compound  symmetry  functional  remark  result
cubic BAs  F-43m  r2SCAN  -  unit cell volume 109.5 Å³; number of formula units Z 4
hcp Nb  P6_3/mmc  PBEsol  -  unit cell volume 35.93 Å³; number of atoms in the cell 2; volume per atom 17.97 Å³
Tl2SnAs2Se6  P-3  r²SCAN+rVV10  -  unit cell volume 311.0 Å³; number of atoms in the cell 11
SrPdPt3Ag  R3m  r²SCAN+SOC  -  unit cell volume (hexagonal axes, Z = 3) 332.0 Å³
BaLa2SnO6  P4/mmm  PBEsol  -  unit cell volume 181.5 Å³; number of atoms in the cell 10; volume per atom 18.15 Å³
LiGaSe2  P-3m1  PBEsol  -  unit cell volume 75.64 Å³; number of atoms in the cell 4
Li2AgSb  F-43m  r²SCAN+D4  -  unit cell volume (Z = 4) 284.0 Å³
Sc3GeTe2  P-3m1  AM05  -  unit cell volume 139.4 Å³; number of formula units Z 1
Rb3AgI4  Cmmm  r2SCAN  -  unit cell volume 728.8 Å³; number of atoms in the cell 16
Au4In3SbO8  R-3m  PBEsol  -  unit cell volume (hexagonal axes) 728.4 Å³; number of atoms in the cell 48
TiAl  P-6m2  PET-OMAD-S (machine-learned potential)  -  unit cell volume 32.07 Å³; number of atoms in the cell 2
TiIr2  I4_1/amd  SevenNet-l3i5 (machine-learned potential)  -  unit cell volume (24 atoms) 356.0 Å³
Ag2NiAl3  P4/mmm  SevenNet-0 (machine-learned potential)  doubtful: it relaxed to a cell whose proportions differ from the given one's by over 8%  unit cell volume (6 atoms) 92.54 Å³
Cd3V2O8  P2_1/c  r2SCAN  -  unit cell volume 748.8 Å³; number of atoms in the cell 52
V2NiPd  P4/mmm  r2SCAN  -  unit cell volume 51.92 Å³; number of formula units Z 1
Al3Ga2PAs4  Imm2  PBEsol  -  unit cell volume 445.1 Å³; number of formula units Z 2
C12F10  Fdd2  r²SCAN+rVV10  -  unit cell volume 2050 Å³; number of formula units Z 8
Rb16MnFe15F48  Fmmm  HSE06  -  unit cell volume 4762 Å³; number of atoms in the cell 320
Zn2Be3Te5  Cmc2_1  r2SCAN  -  unit cell volume 999.2 Å³; number of atoms in the cell 40; volume per atom 24.98 Å³
rutile TiO2  P42/mnm  CHGNet 0.3.0 (machine-learned potential)  -  unit cell volume 64.16 Å³; number of formula units Z 2
TiNbSn  I4/mmm  r2SCAN  -  unit cell volume 234.2 Å³; number of formula units Z 4
PtBi2  C2/m  HSE06  -  unit cell volume (Z = 4) 308.2 Å³
Au4Ag2Cd3  C2/m  HSE12s  -  unit cell volume 339.6 Å³; number of atoms in the cell 18
SrNbO2Se  P4/mmm  PET-OMat-S (machine-learned potential)  -  unit cell volume (Z = 1) 89.68 Å³